Calculated properties

PBEsol+D3(BJ) predicts that a two-dimensional structure of alpha-As (4L) has a cleaving energy of 1.25 J/m².
DFT-r2SCAN gives ordered NaTa0.5Nb0.5O3 (R3) a heat of formation of -2.80 eV/atom.
DFT-PBE predicts that Ra3Ba (Pm-3m) has an average volume per atom of 69.6 Å3/atom.
PBEsol+DMFT at 600 K gives LiMnF4 (P21/c) (double counting: following, kelvin: 600) a spectral weight on magnetic ions normalised to the total at the poorer edge of the DMFT energy gap, assigned 0 if there is no gap or a broad band sets it of 79 %.
PBEsol, for the best-conducting or the mean polarisation predicts that Hf4CN3 (R-3m) (wavelength: 800, thickness: 10) (remark: above a zero of ε1 at 2.79 eV that is too damped to count) has a lowest plasmon resonance energy (max-conductivity or avg. polarization) of 18.71 eV.
DFT (LDA) predicts that LaRu2Si2 (I4/mmm) has a N(E) within ~0.2 eV of E_F of 0.431 states/eV per atom.
DFT-PBEsol predicts that CaMgAg5 (I-4m2) has a room-temperature resistivity of 6.9 uOhm cm.
EAM (force field) predicts that Mg4AgAu3 (Im-3m) has a highest Γ-point phonon frequency of the simulation cell of 279.7 1/cm and a MgAg–MgAu mixing energy (Pm-3m endmembers as reference) of 2.940 meV/atom.
DFT-r2SCAN predicts that K2NiVF6 (Fm-3m) has an average volume per atom of 13.4 Å3/atom.
When Si (Fd-3m) is measured, the density is 2328 kg/m³ (300 K, n-type). When unstrained Si (δ, hP4, P63/mmc) is measured, a = 3.8, c = 6.28 Å (metastable, decompressed from β-Si). DFT-r2SCAN predicts that hexagonal diamond Si (+2% biaxial strain parallel to (0001)) has an a-axis length of 3.906 Å, a lattice constant c of 6.299 Å, a density ρ of 2.241 g/cm3, an average nearest-neighbor distance of 2.375 Å, a shortest Si–neighbor distance in the first coordination shell of 2.375 Å and a longest Si bond length in the first coordination shell of 2.385 Å.
PET-OMat-S+D3(BJ) (machine-learned potential) predicts that a sheet of Bi2Sb4Se2Te7 (C2/m) (1 layer) has a cleaving energy of 0.39 J/m².
DFT-r2SCAN gives wolframite-type ScTaO4 (temperature: 300) a phonon thermal conductivity κ_ph in the direction where it is highest, from the Boltzmann equation with r2SCAN at 300 K of 12.03 W/(m K), a direction-averaged phonon thermal conductivity of the isotopically pure crystal at 300 K from the Boltzmann transport equation with r2SCAN of 9.54 W/(m K), a Γ_4ph/Γ_total of heat-carrying phonons at 300 K (r2SCAN, BTE) of 3 % and a phonon mean free path at 50% cumulative lattice thermal conductivity at 300 K (BTE, r2SCAN) of 43.3 nm.
PBE+D3(BJ) predicts that a sheet of As2Se3 (P21/c) (2 layers) has a cleaving energy of 0.47 J/m².
DFT-r2SCAN gives Ba3LaTa3O12 (R3m) a heat of formation of -3.34 eV/atom.
In the lab, MgF2 (P42/mnm) shows a density of 3.2 g/cm³ and a cohesive energy of 336.82 kcal/mol (single crystal, atomization enthalpy at 298.15 K). DFT-r2SCAN gives fluorite-type MgF2 a density ρ of 3.47 g/cm3 and a cohesive energy of 4.84 eV/atom.
r²SCAN with spin-orbit coupling gives defect chalcopyrite ZnGa2Te4 (I-4) a linear spin-splitting coefficient at the valence band maximum (r2SCAN) of 0.11 eV Å and a valley splitting Δ_v of the valence band edge at the r²SCAN level of 0.000 meV.